barium titanium niobium oxide BaTi₂Nb₂O₆ [P4/mmm, #123]
functional: r2SCAN+U
Drude plasma frequency: 1.90 eV
rms electron group velocity at E_F: 3.54 ×10⁵ m/s
ρλ: 53.1 ×10⁻¹⁶ Ω m²
lowest plasma frequency ω_p: 0.83 eV
highest plasma frequency ω_p in any direction: 2.25 eV
ρ_0λ along the best axis: 39.2 ×10⁻¹⁶ Ω m²

intermetallic Hf₂Co₂Al [Cmmm, #65]
functional: r²SCAN
Drude plasma frequency: 3.19 eV
rms electron group velocity at E_F: 3.66 ×10⁵ m/s
ρλ: 18.9 ×10⁻¹⁶ Ω m²
lowest plasma frequency ω_p: 1.76 eV
highest plasma frequency ω_p in any direction: 3.85 eV
ρ_0λ along the best axis: 13.3 ×10⁻¹⁶ Ω m²

CaThRh4 [F-43m]
functional: r²SCAN
Drude plasma frequency: 2.87 eV
rms electron group velocity at E_F: 3.29 ×10⁵ m/s
ρλ: 21.5 ×10⁻¹⁶ Ω m²

intermetallic MgGa₂Al₂ [C2/c, #15]
functional: r²SCAN
Drude plasma frequency: 7.86 eV
rms electron group velocity at E_F: 11.2 ×10⁵ m/s
ρλ: 9.32 ×10⁻¹⁶ Ω m²
lowest plasma frequency ω_p: 7.21 eV
highest plasma frequency ω_p in any direction: 8.41 eV
ρ_0λ along the best axis: 8.25 ×10⁻¹⁶ Ω m²

FeSbTe [Pmn2₁, #31]
functional: r²SCAN
Drude plasma frequency: 0.93 eV
rms electron group velocity at E_F: 2.35 ×10⁵ m/s
ρλ: 155 ×10⁻¹⁶ Ω m²
lowest plasma frequency ω_p: 0.65 eV
highest plasma frequency ω_p in any direction: 1.12 eV
ρ_0λ along the best axis: 120 ×10⁻¹⁶ Ω m²

ThTiAsO [P4/nmm]
functional: r²SCAN
Drude plasma frequency: 1.19 eV
rms electron group velocity at E_F: 2.42 ×10⁵ m/s
ρλ: 93.6 ×10⁻¹⁶ Ω m²
lowest plasma frequency ω_p: 0.73 eV
highest plasma frequency ω_p in any direction: 1.36 eV
ρ_0λ along the best axis: 71.3 ×10⁻¹⁶ Ω m²

Y₂Co₂Si₂C [C2/m, #12]
functional: r²SCAN
Drude plasma frequency: 2.92 eV
rms electron group velocity at E_F: 3.11 ×10⁵ m/s
ρλ: 18.9 ×10⁻¹⁶ Ω m²
lowest plasma frequency ω_p: 2.19 eV
highest plasma frequency ω_p in any direction: 3.24 eV
ρ_0λ along the best axis: 15.5 ×10⁻¹⁶ Ω m²

titanium ruthenium silicide TiRuSi [Ima2, #46]
functional: r²SCAN
Drude plasma frequency: 1.92 eV
rms electron group velocity at E_F: 2.54 ×10⁵ m/s
ρλ: 36.5 ×10⁻¹⁶ Ω m²
lowest plasma frequency ω_p: 1.32 eV
highest plasma frequency ω_p in any direction: 2.71 eV
ρ_0λ along the best axis: 20.4 ×10⁻¹⁶ Ω m²

Y3CoIn3Ge2 [P-62m]
functional: r²SCAN
Drude plasma frequency: 2.50 eV
rms electron group velocity at E_F: 4.72 ×10⁵ m/s
ρλ: 38.7 ×10⁻¹⁶ Ω m²
lowest plasma frequency ω_p: 2.50 eV
highest plasma frequency ω_p in any direction: 2.52 eV
ρ_0λ along the best axis: 37.4 ×10⁻¹⁶ Ω m²

Zr₄Nb₂C₃P₃ [C2/c, #15]
functional: r²SCAN
Drude plasma frequency: 3.10 eV
rms electron group velocity at E_F: 4.47 ×10⁵ m/s
ρλ: 23.4 ×10⁻¹⁶ Ω m²
lowest plasma frequency ω_p: 2.18 eV
highest plasma frequency ω_p in any direction: 3.50 eV
ρ_0λ along the best axis: 18.5 ×10⁻¹⁶ Ω m²

intermetallic Sr₆Pd₂Zn [P3̄1m, #162]
functional: r²SCAN
Drude plasma frequency: 1.89 eV
rms electron group velocity at E_F: 3.79 ×10⁵ m/s
lowest plasma frequency ω_p: 1.83 eV
highest plasma frequency ω_p in any direction: 1.92 eV

TlSe-type InGaSe₂
functional: r2SCAN+rVV10
Drude plasma frequency: 1.69 eV
rms electron group velocity at E_F: 6.22 ×10⁵ m/s
ρλ: 120 ×10⁻¹⁶ Ω m²
lowest plasma frequency ω_p: 1.35 eV
highest plasma frequency ω_p in any direction: 2.21 eV
ρ_0λ along the best axis: 89.2 ×10⁻¹⁶ Ω m²

CaMg3Cu2 [P6/mmm]
functional: r²SCAN
Drude plasma frequency: 5.18 eV
rms electron group velocity at E_F: 6.96 ×10⁵ m/s
ρλ: 13.9 ×10⁻¹⁶ Ω m²
lowest plasma frequency ω_p: 4.27 eV
highest plasma frequency ω_p in any direction: 6.62 eV
ρ_0λ along the best axis: 8.95 ×10⁻¹⁶ Ω m²

intermetallic Pd₆Cu₂Ga [Fmmm, #69]
functional: r²SCAN
Drude plasma frequency: 5.77 eV
rms electron group velocity at E_F: 6.71 ×10⁵ m/s
ρλ: 10.8 ×10⁻¹⁶ Ω m²
lowest plasma frequency ω_p: 5.65 eV
highest plasma frequency ω_p in any direction: 5.86 eV
ρ_0λ along the best axis: 10.5 ×10⁻¹⁶ Ω m²